| Crystal | Symmetry | Case | Theory | Calculated electronic band gap [eV] | experiment |
|---|---|---|---|---|---|
| Cd4Hg2SeTe5 | Cm | - | M08-HX | 3.11 | - |
| Ba4Tl3InBi4 | Cm | on the lattice of Ba4Tl3InSb4 | r2SCAN+D4 | 0.85 | - |
| NbPd5Si | P4/mmm | - | LDA | 0.00 | - |
| CsRbHCl | R3m | - | HSE06 | 4.30 | - |
| (001)-oriented Sc6Rh5Ge surface | Immm | 6.8 Å film | HSE03 | 0.00 | - |
| wurtzite aluminium nitride | P63mc | - | HSE12s | 5.82 | band gap 6.2 eV (wurtzite, 298 K) |
| Mg7Zn8AlOF31 | Cmm2 | - | r2SCAN+rVV10 | 4.09 | - |
| BaTa2As2O11 | R-3m | +2.4% biaxial strain in the (11-20) plane | GW (G0W0 from HSE06) | 5.09 | - |
| TlPdTe | C2/m | - | HSE06 | 0.00 | - |
| BaInGaS4 | I-4 | - | HSE06 | 3.38 | - |
| Sc4ZrN5 | Immm | - | HSE12s | 0.00 | - |
| BiSbSeS3 | C2/m | - | r2SCAN+rVV10 | 0.97 | - |
| Ag2CdSiTe4 | I-4 | - | HSE06 | 1.44 | - |
| NaTl2PuI6 | R3 | - | r2SCAN+U | 1.68 | - |
| CuC2NH2Br | P-1 | +1.2% biaxial strain in the (010) plane | DSH+SOC | 3.55 | - |
| Ca2SnS3 | Immm | - | HSE06 | 1.95 | - |
| YCoB2 | Pnma | - | HSE06 | 0.26 | - |
| ordered RbAuSe1.5S0.5 | Amm2 | - | r2SCAN | 1.19 | - |
| MnSc3O7 | P21 | - | HSE06 | 1.74 | - |
| Sr2BiInO6 | Pn-3 | - | HSE06 | 2.02 | - |
| HgGa4Sb4Te | R3m | - | HSEsol | 0.39 | - |
| BaSn2F11 | Cmmm | - | HSE06 | 4.41 | - |
| WRu2Li | Fm-3m | on the lattice of WRu2Zn | HSE06 | 0.00 | - |
| K7Ga9S16 | P1 | - | HSE06 | 3.46 | - |
| ZrTi2N4 | Cmcm | - | HSE06 | 0.00 | - |
| InNpI6 | C2 | - | HSE06 | 1.99 | - |
| Hg6S2Se3Te | Pm | on the lattice of Cd6S2Se3Te | r2SCAN | 0.00 | - |
| Zr4RuAu | P4/mmm | - | PBEsol+DMFT | 0.00 | - |
| Sc3Co2Pd | P4/mmm | (110) surface, 4.4 Å film | HSE06 | 0.00 | - |
| V4MnIr5 | P4/mmm | - | PBEsol | 0.00 | - |
| Tl6MgCl8 | Fm-3m | - | HSE06 | 3.35 | - |
| (010)-oriented CsVCl6 surface | C2/m | 17.2 Å film | MS0 | 1.23 | - |